Calculated properties

| Formula | Symmetry | Case | Functional | Remark | Result |
|---|---|---|---|---|---|
| RhCa2Si3 | Fmmm | - | DFT (r2SCAN) | - | electrons per atom (filled shells, Rh 4d) 8.7; band centre from the Fermi level (filled shells, Rh 4d) -2.30 eV; electrons per atom (filled shells, Si 3p) 3.2; band centre from the Fermi level (filled shells, Si 3p) -2.89 eV |
| Ag3NbMg2 | P4/mmm | - | BEEF-vdW | - | density of states within about 0.2 eV of the Fermi level 0.540 states/eV per atom |
| pyrochlore ytterbium ruthenate | - | temperature: 300 K | DFT (r2SCAN) | - | lattice thermal conductivity 4.5 W/(m K); isotopically pure lattice thermal conductivity 4.5 W/(m K); lattice thermal conductivity in 100 nm grains 2.7 W/(m K); lattice thermal diffusivity 1.6 mm²/s; isochoric heat capacity 2.79 MJ/(m³ K); heat capacity weighted anharmonic linewidth percent of frequency 2.9 |
| Zn2CaF6 | C2/m | p-type conduction | HSE06 + spin-orbit coupling | - | Seebeck coefficient at 300 K (doping 1e+18 per cm³) 742 μV/K; Seebeck coefficient at 300 K (doping 1e+19 per cm³) 544 μV/K; Seebeck coefficient at 300 K (doping 1e+20 per cm³) 347 μV/K; Seebeck coefficient at 300 K (doping 1e+21 per cm³) 157 μV/K |
| BaCuScTe3 | Cmcm | electrons | r²SCAN + spin-orbit coupling | The undoped crystal's own electrons and holes change the coefficient by 10 μV/K or more up to 10¹⁸ per cm³ at 300 K, up to 10¹⁹ at 600 K and up to 10²⁰ at 900 K, and the second set's often at heavier doping and lower temperature too. Those values, of which some even have their sign reversed, hang on the gap, and on giving electrons and holes the same relaxation time. r2SCAN usually makes a gap too narrow. HSE06 gives these bands a gap of 0.60 eV | highest power factor over relaxation time (300 K) 4.0 ×10¹⁰ W/(m K² s); highest power factor over relaxation time (600 K) 11 ×10¹⁰ W/(m K² s); highest power factor over relaxation time (900 K) 21 ×10¹⁰ W/(m K² s) |
| Y2FeNi2 | Immm | - | DFT (r2SCAN) | - | volume 18.2 Å³ per atom |
| ZnAu6Sb | C2/m | - | DFT (r2SCAN) | - | mean Bader basin volume (Au) 19.5 Å³; mean Bader basin volume (Zn) 11.9 Å³; mean Bader basin volume (Sb) 19.3 Å³ |
| In2ScAlAs4 | R3m | - | rev-vdW-DF2 | - | mean electron effective mass 0.08 electron masses |
| La6Ge2Te3S | C2/m | - | r²SCAN+rVV10 | - | elastic constant (C11) 143 GPa; elastic constant (C12) 20.4 GPa; elastic constant (C13) 26.1 GPa; elastic constant (C22) 108 GPa; elastic constant (C23) 59.8 GPa; elastic constant (C33) 101 GPa |
| CuLuRbTe3 | Cmcm | - | r²SCAN+rVV10 | - | states at the Fermi level 0.48 per eV per atom |
| RhNi4Fe | P6/mmm | - | DFT (r2SCAN) | - | nearest neighbours (Ni–Ni) 2.32 Å; nearest neighbours (Fe–Rh) 2.48 Å |
| C3H3AgN2 | Pbca | - | r²SCAN+rVV10 | - | mean Bader basin volume (Ag) 22.5 Å³; mean Bader basin volume (C) 11.0 Å³; mean Bader basin volume (N) 11.7 Å³; mean Bader basin volume (H) 6.1 Å³ |